ruarsite (AsRuS) in No. 14
functional: r2SCAN
static dielectric constant κ: 24.8